PBEsol+DMFT at 600 K with a fixed double counting run on monoclinic Tb3CoNi [C2/m] (remark: 4f levels left out) finished: minimum of the magnetic-ion character at the VBM and at the CBM (DMFT, 0 if gapless or if the gap is set by a wide band) = 0.00 %, electronic heat capacity coefficient by DMFT = 12.05 mJ/(mol K²)